DFT results

1. LiIrPt2 (Cmmm, No. 65): r2SCAN E_above_hull 0.0 meV atom⁻¹, E_coh per atom 5.42 eV per atom, electronic density of states at the Fermi level N(EF) 0.50 per eV per atom, bare Sommerfeld coefficient 4.72 mJ/(mol K²), theoretical density 17.42 g cm⁻³, ΔEf with SOC -0.398 eV per atom
2. Ba2Ca3Ag4 (P2_1/c, No. 14): r2SCAN E_above_hull 0.0 meV atom⁻¹, E_coh per atom 2.69 eV per atom, electronic density of states at the Fermi level N(EF) 0.57 per eV per atom, bare Sommerfeld coefficient 11.97 mJ/(mol K²), theoretical density 4.79 g cm⁻³
3. InPuOTe2 (P4/nmm, No. 129): r2SCAN+rVV10 E_above_hull 22 meV atom⁻¹, E_coh per atom 4.49 eV per atom, electronic density of states at the Fermi level N(EF) 0.65 per eV per atom, bare Sommerfeld coefficient 7.65 mJ/(mol K²), theoretical density 8.01 g cm⁻³, ΔEf with SOC -1.647 eV per atom
4. WCoNiRu (Pmmm): r2SCAN E_above_hull 61 meV atom⁻¹, E_coh per atom 5.89 eV per atom, electronic density of states at the Fermi level N(EF) 0.50 per eV per atom, bare Sommerfeld coefficient 4.68 mJ/(mol K²), theoretical density 13.33 g cm⁻³, ΔEf with SOC 0.027 eV per atom
5. CrFeAs4 (P2/m, No. 10): r2SCAN E_above_hull 28 meV atom⁻¹, E_coh per atom 3.45 eV per atom, electronic density of states at the Fermi level N(EF) 0.36 per eV per atom, bare Sommerfeld coefficient 5.04 mJ/(mol K²), theoretical density 6.86 g cm⁻³
6. Nb4Mo3Re (Pmmm, No. 47): r2SCAN E_above_hull 4 meV atom⁻¹, E_coh per atom 6.47 eV per atom, electronic density of states at the Fermi level N(EF) 0.53 per eV per atom, bare Sommerfeld coefficient 9.92 mJ/(mol K²), theoretical density 10.6 g cm⁻³, ΔEf with SOC -0.195 eV per atom
7. ScNiZn5 (P4/mmm, No. 123): r2SCAN E_above_hull 68 meV atom⁻¹, E_coh per atom 2.53 eV per atom, electronic density of states at the Fermi level N(EF) 0.48 per eV per atom, bare Sommerfeld coefficient 7.98 mJ/(mol K²), theoretical density 6.59 g cm⁻³
8. Mn2Pd5Pt (Pbam, No. 55): r2SCAN E_above_hull 2 meV atom⁻¹, E_coh per atom 4.47 eV per atom, electronic density of states at the Fermi level N(EF) 0.83 per eV per atom, bare Sommerfeld coefficient 15.68 mJ/(mol K²), theoretical density 11.69 g cm⁻³, ΔEf with SOC -0.382 eV per atom
9. RhGa5 (Cmcm, No. 63): r2SCAN E_above_hull 40 meV atom⁻¹, E_coh per atom 3.55 eV per atom, electronic density of states at the Fermi level N(EF) 0.36 per eV per atom, bare Sommerfeld coefficient 5.04 mJ/(mol K²), theoretical density 7.29 g cm⁻³
10. Pd25Ge9 (P-3, No. 147): r2SCAN E_above_hull 15 meV atom⁻¹, E_coh per atom 4.48 eV per atom, electronic density of states at the Fermi level N(EF) 0.38 per eV per atom, bare Sommerfeld coefficient 30.6 mJ/(mol K²), theoretical density 10.88 g cm⁻³
11. LaTiTaIr2 (I-4m2, No. 119): r2SCAN E_above_hull 0.0 meV atom⁻¹, E_coh per atom 6.96 eV per atom, electronic density of states at the Fermi level N(EF) 0.58 per eV per atom, bare Sommerfeld coefficient 6.90 mJ/(mol K²), theoretical density 12.11 g cm⁻³, ΔEf with SOC -0.806 eV per atom
12. SrCuMn2Se4 (Cmcm, No. 63): r2SCAN E_above_hull 82 meV atom⁻¹, E_coh per atom 3.82 eV per atom, electronic density of states at the Fermi level N(EF) 0.41 per eV per atom, bare Sommerfeld coefficient 7.76 mJ/(mol K²), theoretical density 5.50 g cm⁻³
13. Ti3AsSe3 (P63/m): r2SCAN E_above_hull 0.0 meV atom⁻¹, E_coh per atom 4.78 eV per atom, electronic density of states at the Fermi level N(EF) 0.41 per eV per atom, bare Sommerfeld coefficient 6.72 mJ/(mol K²), theoretical density 4.91 g cm⁻³
14. Zr4SbN2S (P-6m2, No. 187): r2SCAN E_above_hull 110 meV atom⁻¹, E_coh per atom 6.26 eV per atom, electronic density of states at the Fermi level N(EF) 0.31 per eV per atom, bare Sommerfeld coefficient 5.92 mJ/(mol K²), theoretical density 7.00 g cm⁻³, ΔEf with SOC -1.535 eV per atom
15. Ti10CrBi4Sb (I422, No. 97): r2SCAN E_above_hull 49 meV atom⁻¹, E_coh per atom 4.12 eV per atom, electronic density of states at the Fermi level N(EF) 0.79 per eV per atom, bare Sommerfeld coefficient 29.8 mJ/(mol K²), theoretical density 8.10 g cm⁻³, ΔEf with SOC -0.218 eV per atom
16. Tl2FeRhO6 (R3): r2SCAN+U E_above_hull 62 meV atom⁻¹, electronic density of states at the Fermi level N(EF) 0.03 per eV per atom, bare Sommerfeld coefficient 0.6 mJ/(mol K²), theoretical density 9.39 g cm⁻³, ΔEf with SOC -1.067 eV per atom
17. Hf4NbC4 (I4/m, No. 87): r2SCAN E_above_hull 70 meV atom⁻¹, E_coh per atom 7.83 eV per atom, electronic density of states at the Fermi level N(EF) 0.46 per eV per atom, bare Sommerfeld coefficient 9.72 mJ/(mol K²), theoretical density 11.64 g cm⁻³, ΔEf with SOC -0.907 eV per atom
18. Ca3Ir2Ga2 (Pbcm, No. 57): r2SCAN E_above_hull 0.0 meV atom⁻¹, E_coh per atom 4.39 eV per atom, electronic density of states at the Fermi level N(EF) 0.38 per eV per atom, bare Sommerfeld coefficient 6.30 mJ/(mol K²), theoretical density 6.93 g cm⁻³, ΔEf with SOC -0.633 eV per atom
19. CuAgZnAl (P4mm, No. 99): r2SCAN E_above_hull 50 meV atom⁻¹, E_coh per atom 3.05 eV per atom, electronic density of states at the Fermi level N(EF) 0.19 per eV per atom, bare Sommerfeld coefficient 1.80 mJ/(mol K²), theoretical density 7.70 g cm⁻³
20. Ba2Ca3Al5Si5 (P-6m2, No. 187): r2SCAN E_above_hull 0.0 meV atom⁻¹, E_coh per atom 3.90 eV per atom, electronic density of states at the Fermi level N(EF) 0.39 per eV per atom, bare Sommerfeld coefficient 13.8 mJ/(mol K²), theoretical density 3.05 g cm⁻³
21. CaPtP2 (P2/m, No. 10): r2SCAN E_above_hull 84 meV atom⁻¹, E_coh per atom 4.65 eV per atom, electronic density of states at the Fermi level N(EF) 0.08 per eV per atom, bare Sommerfeld coefficient 0.76 mJ/(mol K²), theoretical density 6.17 g cm⁻³, ΔEf with SOC -1.005 eV per atom
22. Mg2Pt9In (P4/mmm, No. 123): r2SCAN E_above_hull 2 meV atom⁻¹, E_coh per atom 5.30 eV per atom, electronic density of states at the Fermi level N(EF) 0.80 per eV per atom, bare Sommerfeld coefficient 22.6 mJ/(mol K²), theoretical density 17.14 g cm⁻³, ΔEf with SOC -0.525 eV per atom
23. Ca3Pt5Ga6 (Pmmn, No. 59): r2SCAN E_above_hull 20 meV atom⁻¹, E_coh per atom 4.60 eV per atom, electronic density of states at the Fermi level N(EF) 0.47 per eV per atom, bare Sommerfeld coefficient 15.5 mJ/(mol K²), theoretical density 9.89 g cm⁻³, ΔEf with SOC -0.890 eV per atom
24. Ta3Fe8In (P3m1, No. 156): r2SCAN E_above_hull 23 meV atom⁻¹, E_coh per atom 5.34 eV per atom, electronic density of states at the Fermi level N(EF) 0.64 per eV per atom, bare Sommerfeld coefficient 18.1 mJ/(mol K²), theoretical density 11.22 g cm⁻³, ΔEf with SOC -0.043 eV per atom